Simulation summary

| formula | symmetry | method | Pugh's ratio B/G | longitudinal sound velocity v_L [km s⁻¹] | transverse wave speed c_T [km s⁻¹] | average speed of sound [km s⁻¹] | Debye temperature [K] | κ_min [W/m-K] |
|---|---|---|---|---|---|---|---|---|
| SrCrSeO6 | C2, no. 5 | r2SCAN | 2.32 | 6.28 | 3.29 | 3.68 | 470 | 1.3 |